Computed values

compound	symmetry	functional	remark	result
barium gold germanide (BaAuGe2)	Cmcm	r2SCAN	-	unit cell volume 395.1 Å³; number of formula units Z 4
cobalt aluminum silicide (Co4Al3Si)	R3	PBEsol	doubtful	unit cell volume (hexagonal axes, Z = 3) 273.9 Å³; volume per atom 11.41 Å³